compound  symmetry  functional  magnetization [T]  spin polarization P at the Fermi energy [%]
Sr4SbAsN  Cmcm  r2SCAN+rVV10  0.025  -22